Simulation summary

crystal	space group	case	theory	surface ionization energy [eV]
BiLuO3	No. 161	(11-20) facet, 11.8 Å film	BEEF-vdW	6.0